First-principles data

* B2 ruthenium monoaluminide [Pm-3m, no. 221]: DFT (LDA) volume of the conventional unit cell 25.82 Å³, number of atoms in the cell 2
* Nb2CoIrPt8 [P-4m2]: DFT-r2SCAN volume of the conventional unit cell 195.6 Å³, number of formula units Z 1, volume per atom 16.30 Å³
* CsHgAsO4 [P-1]: DFT-r2SCAN volume of the conventional unit cell 276.2 Å³, number of atoms in the cell 14
* tetragonal Ca2IrH5 [I4mm, no. 107]: SOGGA volume of the conventional unit cell (Z = 2) 182.1 Å³